Within DFT-LDA, PbCdO2 (space group C2/m) is found to have a cell volume V (Z = 4) of 243.7 Å³.
Cr2SnGe3 (space group Amm2) was studied in HSE, where its volume of the conventional unit cell equals 176.0 Å³ and its number of atoms in the cell equals 12.
Within r²SCAN, In3GaPSbAs2 (space group Pm) is found to have a conventional cell volume of 222.6 Å³ and a number of atoms in the cell of 8.
Within r²SCAN, Ag3CuF7 (space group Cm) is found to have a conventional cell volume (Z = 2) of 296.6 Å³ and a volume per atom of 13.48 Å³.
tetragonal WMoO6 (space group P4cc) was studied in MACE-MPA-0 (machine-learned potential), where its cell volume V equals 230.7 Å³ and its number of formula units Z equals 2.
cubic CrMn2Co (space group Fm-3m) was studied in MEAM (force field), where its cell volume equals 189.0 Å³, its number of atoms in the cell equals 16 and its volume per atom equals 11.81 Å³.
scheelite ThGeO4 was studied in r²SCAN, where its unit cell volume (24 atoms) equals 306.5 Å³.
Within HISS, orthorhombic Co2Al2PbSi (space group Imma) is found to have a volume of the unit cell of 366.8 Å³ and a number of atoms in the cell of 24.
Lu2Zn17 (space group R-3m) was studied in SevenNet-0 (machine-learned potential), where its volume of the conventional unit cell (hexagonal axes) equals 908.9 Å³ and its number of formula units Z equals 3.
rhombohedral GaSn4Sb5 (space group R3m) was studied in r2SCAN+rVV10, where its unit cell volume (hexagonal axes) equals 1126 Å³ and its number of formula units Z equals 3.
Within r²SCAN, hexagonal Sr3AlN3 (space group P6_3/m) is found to have a unit cell volume of 268.8 Å³ and a number of formula units Z of 2.
rhombohedral Ti2Cr2C3N (space group R-3m) was studied in GGA-PBEsol, where its unit cell volume (hexagonal axes, 24 atoms) equals 212.0 Å³.
Cu2CdGeTe4 (space group I-42m) was studied in r²SCAN, where its unit cell volume equals 458.5 Å³ and its number of formula units Z equals 2.
rhombohedral Sc2Ir3Pb2 (space group R3m) was studied in MACE-MPA-0 (machine-learned potential), where its unit cell volume (hexagonal axes) equals 407.4 Å³ and its number of formula units Z equals 3.
cubic MgZrRu4 (space group F-43m) was studied in HSE, where its volume of the unit cell (Z = 4) equals 377.5 Å³.
Within SevenNet-l3i5 (machine-learned potential), orthorhombic Y2Ni3B6 (space group Cmmm) is found to have a unit cell volume (Z = 2) of 233.3 Å³.
KYS2 (space group R-3m) was studied in GGA-PBE, where its volume of the unit cell (hexagonal axes, Z = 3) equals 314.1 Å³ and its volume per atom equals 26.17 Å³.
Within HSE06+D3, monoclinic Ag2TeO3 (space group P2_1/c) is found to have a unit cell volume (Z = 4) of 350.4 Å³.
Within DFT-LDA, InTlSe2 (space group I4/mcm) is found to have a cell volume (16 atoms) of 395.6 Å³.
Ga2Ge2O7 (space group P21/c) was studied in r²SCAN, where its conventional cell volume equals 262.7 Å³ and its number of atoms in the cell equals 22.
Within r²SCAN, CsCl-type NiAl is found to have a unit cell volume of 23.43 Å³ and a number of formula units Z of 1.
Within GGA-PBEsol, fcc Er is found to have a cell volume (4 atoms) of 121.2 Å³.
tetragonal TiPd3Cd2H (space group P4/mmm) was studied in GGA-PBEsol, where its unit cell volume (7 atoms) equals 97.86 Å³.
Within r²SCAN, cubic TiCu4Au (space group F-43m) is found to have a volume of the conventional unit cell of 313.4 Å³ and a number of atoms in the cell of 24.
Within MACE-MPA-0 (machine-learned potential), monoclinic HfSi2O6 (space group C2) is found to have a unit cell volume of 295.1 Å³ and a number of atoms in the cell of 18.
tetragonal Zn3AgCu2 (space group P4/mmm) was studied in SG4, where its conventional cell volume (6 atoms) equals 80.00 Å³.
Within GGA-PBEsol, hexagonal VP (space group P-6m2) is found to have a unit cell volume of 25.79 Å³ and a number of atoms in the cell of 2.
chloropyromorphite (Pb5(PO4)3Cl) was studied in HSE, where its unit cell volume (Z = 2) equals 650.6 Å³.
Within vdW-DF-cx, tetragonal Ca3CuON2 (space group P4/mmm) is found to have a cell volume V of 102.3 Å³ and a number of atoms in the cell of 7.
Within r²SCAN, cubic K3P6N11 (space group P4_132) is found to have a unit cell volume (Z = 4) of 1128 Å³.
Within GGA-PBEsol, rhombohedral NbSiC2 (space group R3m) is found to have a unit cell volume (hexagonal axes, Z = 3) of 145.7 Å³.
Within HSE, paraelectric SrBi2Ta2O9 (space group I4/mmm) is found to have a unit cell volume of 375.8 Å³ and a number of atoms in the cell of 28.